Computed values

compound, symmetry, functional, absorption of a small sphere in water (400 to 700 nm) [μm²/μm³], absorption of a small sphere in water (700 to 1350 nm) [μm²/μm³]
tetragonal Nb2PdGa, "P4/mmm, No. 123", r2SCAN meta-GGA, 15, 3.9
orthorhombic LaNiOs, "Imma, No. 74", r2SCAN meta-GGA, 12, 4.0
tetragonal LaRu4B4, "P42/n, No. 86", r2SCAN meta-GGA, 9.5, 3.7
trigonal Ba3Pt2Zn2As4, "P-3m1, No. 164", r2SCAN+rVV10, 15, 5.7
tetragonal GdNiBC, "P4/nmm, No. 129", r2SCAN meta-GGA, 17, 6.2
orthorhombic CaLa2Au3, "Cmmm, No. 65", r2SCAN meta-GGA, 37, 6.6
tetragonal Y3Au2Zn, "P4/mmm, No. 123", r2SCAN meta-GGA, 25, 7.4
Ti4RhC2Se, P-6m2, r2SCAN meta-GGA, 13, 5.7
tetragonal Ba2NiIr3Sn4, "P-4m2, No. 115", r2SCAN meta-GGA, 26, 6.5
Ti3In2Al, P4/mmm, r2SCAN meta-GGA, 16, 6.1
Mg12In3Sn, P4/mmm, r2SCAN meta-GGA, 8.0, 2.3
Rh4InSb3, Pm, r2SCAN meta-GGA, 14, 3.6
tetragonal CaLa2Rh4Ga3, "P-4m2, No. 115", r2SCAN meta-GGA, 14, 5.8
tetragonal MoCu4, "I4/mmm, No. 139", r2SCAN meta-GGA, 14, 3.6
SrAg6Ga2, P4/mmm, r2SCAN meta-GGA, 25, 3.4
orthorhombic YNi6Zn6, "Immm, No. 71", r2SCAN meta-GGA, 18, 3.8
hexagonal Ag2Ga6Al, "P-6m2, No. 187", r2SCAN meta-GGA, 2.5, 0.67
trigonal LaScIr2Ga2, "P-3m1, No. 164", r2SCAN meta-GGA, 18, 5.4
orthorhombic ZrPd2Ag, "Pmmn, No. 59", r2SCAN meta-GGA, 12, 6.9
tetragonal SrBi2Sb, "P4/mmm, No. 123", r2SCAN+rVV10, 14, 2.5
tetragonal Pd3Ge, "I4/mcm, No. 140", r2SCAN meta-GGA, 14, 3.5
rhombohedral Sc3AuZn8, "R3m, No. 160", r2SCAN meta-GGA, 18, 4.3
tetragonal TaV5Ir2, "P-4m2, No. 115", r2SCAN meta-GGA, 9.9, 2.8
tetragonal Ba7Bi2AsO2, "I4/mmm, No. 139", r2SCAN+rVV10, 11, 4.4
tetragonal TaNb2Ge, "I-4, No. 82", r2SCAN meta-GGA, 12, 4.1
hexagonal Zr3Nb2Ga3, "P63/mcm, No. 193", r2SCAN meta-GGA, 14, 4.1
monoclinic Ta2MoS6, "C2/m, No. 12", r2SCAN+rVV10, 13, 4.8
orthorhombic Y2Al3, "Cmce, No. 64", r2SCAN meta-GGA, 16, 5.8
orthorhombic TiCu7Al5, "Imm2, No. 44", r2SCAN meta-GGA, 14, 4.5
Sr3Pd2Ge4, C2/m, r2SCAN meta-GGA, 17, 7.3
tetragonal Y2AgAu3Zn4, "P-4m2, No. 115", r2SCAN meta-GGA, 32, 3.1
cubic FeRhPtCu, "F-43m, No. 216", r2SCAN meta-GGA, 11, 3.3